Bi2 Ca1 Mn1 O6 (R3) by r2SCAN+U -> net magnetic moment 0.0 μB/atom
Cu4 Sn1 Te4 (P-4) by r2SCAN+rVV10 -> net magnetic moment 0.0 μB/atom
In2 Mg9 O12 (P-3m1) by r²SCAN -> net magnetic moment 0.0 μB/atom
C3 Cr2 Gd2 (C2/m) by r²SCAN -> net magnetic moment 0.0 μB/atom
Sc10 Sn3 Te3 (P-62m) by r²SCAN -> net magnetic moment 0.2 μB/atom
Ga3 Ni12 Si1 (P4/mmm) by r²SCAN -> net magnetic moment 0.2 μB/atom
Ga1 La24 O48 Ti7 (Cm) by HSE (remark: the magnetic order is undecided) -> net magnetic moment 0.0 μB/atom
AgMg2InTe4 (I-42m) by r2SCAN+rVV10 -> net magnetic moment 0.0 μB/atom
La3 N1 Sb1 (Cmmm) by r2SCAN+rVV10 -> net magnetic moment 0.0 μB/atom
Ba1 Co3 H2 O10 V2 (R-3m) by r2SCAN+U -> net magnetic moment 0.0 μB/atom
trimagnesium phosphate (Mg3(PO4)2) (Cmce) by r²SCAN -> net magnetic moment 0.0 μB/atom
manganese selenate (MnSeO4) (Cmcm), -2.25% biaxial strain in the (001) plane, other dimensions held by GGA-PBEsol -> net magnetic moment 0.8 μB/atom